Calculated properties

With DFT (r2SCAN), we obtain for La2Mn3CoGe4 (C222) a mean distance from Co to its 4 nearest neighbours of 2.492 Å.